DFT results

crystal & symmetry & system & theory & remark & result \\
\hline
Au(111)/ZnO(11-20) interface & - & - & r²SCAN+rVV10 & - & shortest nearest-neighbor distance across the interface 2.39 angstrom; interfacial dipole 0.111 eV \\
K$_3$As & P6$_3$/mmc, no. 194 & - & r²SCAN+rVV10 & - & band gap pressure coefficient 88.9 meV/GPa; calculated band-gap deformation potential dE_g/d ln V -1.38 eV; calculated volume deformation potential of the minimum direct band gap -1.72 eV; incompressibility K 15.5 GPa \\
RbTl$_2$InCl$_6$ & R-3, no. 148 & - & r²SCAN+rVV10 & - & V$_{zz}$ at the In nucleus -0.198 ×10²¹ V/m²; asymmetry parameter of the electric field gradient at In 0.00; magnitude of e²qQ/h at the In site 3.70 MHz; frequency of the uppermost In NQR line 0.617 MHz; V$_{zz}$ at the Cl nucleus 9.97 ×10²¹ V/m²; asymmetry parameter of the electric field gradient at Cl 0.25 \\
L12 TiAl$_3$ & Pm-3m, no. 221 & under biaxial strain of +1% in the (001) plane, other dimensions fixed & DFT (PBEsol) & - & frequency of the lowest Γ-point optical mode (negative values denote imaginary frequencies) 251.5 cm⁻¹ \\
bixbyite Lu$_2$O$_3$ & - & - & r²SCANh & - & net magnetization 0.00 Bohr magnetons per atom \\
Er(OH)$_2$Cl & P2$_1$/m, no. 11 & 300 K & r²SCAN+rVV10 & - & median mean free path of heat-carrying phonons 27 nm; median v$_g$ of heat-carrying phonons 2.3 km s⁻¹; median phonon scattering time for heat-carrying modes 10 ps \\
AgCd$_2$GaO$_4$ & I-42m, no. 121 & - & r2SCAN meta-GGA & - & volume-normalised absorption cross-section of a small spherical particle in water over 400–700 nm 7.0 μm²/μm³; volume-normalised absorption cross-section of a small spherical particle in water over 700–1350 nm 3.6 μm²/μm³ \\
amorphous Zr68Nb22B10 & - & - & r2SCAN meta-GGA & a learned potential made the glass & c$_v$ (harmonic, 100 K) 0.198 J g⁻¹ K⁻¹; c$_v$ (harmonic, 150 K) 0.239 J g⁻¹ K⁻¹; c$_v$ (harmonic, 200 K) 0.260 J g⁻¹ K⁻¹; c$_v$ (harmonic, 250 K) 0.272 J g⁻¹ K⁻¹; c$_v$ (harmonic, 300 K) 0.279 J g⁻¹ K⁻¹; c$_v$ (harmonic, 400 K) 0.287 J g⁻¹ K⁻¹ \\
CaGe & Cmcm, no. 63 & - & HSE06 hybrid DFT & doubtful & average electron speed at the Fermi level 4.170 10⁵ m/s \\
Ba$_2$CaAlSn$_2$ & Ibam, no. 72 & - & r2SCAN meta-GGA & - & lightness (L*) 75; CIELAB red-green coordinate a* -1; CIELAB b* 0.00; C*$_{ab}$ 1 \\
orthorhombic Cu$_2$ZnSiS$_4$ & - & - & a photovoltaic cell's simulation (drift-diffusion, with HSE06's gap and AMSET on r²SCAN's bands) & - & laser power converter efficiency at a wavelength of 520 nm 0.00 % \\
Ba$_3$GeO$_5$ & P-43m, no. 215 & - & HSE12 & - & calculated E$_g$ (direct) 4.300 eV; arithmetic mean of the Voigt and Reuss shear moduli 26.29 GPa; modulus of elasticity (Hill average) 70.90 GPa; elastic stiffness coefficient c$_{11}$ 102.5 GPa; elastic stiffness coefficient c$_{12}$ 65.66 GPa; elastic stiffness coefficient c$_{44}$ 33.36 GPa \\